Simulation summary

Ba2 Ce1 Mo1 O6 (space group I4/m) by r²SCAN+U → distance to the next valence band of its spin 0.00 eV
Ni1 O6 Rh1 Ta1 (space group P4<sub>2</sub>nm) by r²SCAN+U → distance to the next valence band of its spin 0.03 eV
LiBiCu2F8 (space group I422) by r²SCAN → distance to the next valence band of its spin 0.00 eV
Ba2 N2 Te1 (space group C2/c) by r²SCAN+rVV10 → distance to the next valence band of its spin 0.06 eV